Within r²SCAN+rVV10, monoclinic SrLaAgS3 (P2_1/m, monoclinic) (at 300 K) is found to have a cutoff frequency for 50% of the phonon heat transport of 38 cm⁻¹ and a cutoff frequency for 90% of the phonon heat transport of 122 cm⁻¹.
MgZn6Ga8 (R-3) was studied in DFT-r2SCAN, where its hyperbolic bandwidth equals 0.00 eV and its average interband ε₂ between 800 and 2500 nm equals 92.